{"formula": "Ca3Bi4", "sg": "Cmcm", "xc": "r²SCAN", "unit-cell volume (28 atoms) [Å³]": 909.4}